{"compound": "Co5Nb3Hf2", "space_group": "No. 166", "method": "DFT-r2SCAN", "unit cell volume (hexagonal axes, Z = 3) [Å³]": 453.3}
{"compound": "Mn2Al3", "space_group": "P4132", "method": "DFT-r2SCAN", "unit cell volume (20 atoms) [Å³]": 279.4}